Task: estimate the r²SCAN result for interstitial hydrogen (H<sub>i</sub>) in MgBeSi<sub>2</sub>N<sub>4</sub> (I-4, tetragonal).
Answer: change in total magnetic moment of the cell on adding one H atom 1 Bohr magnetons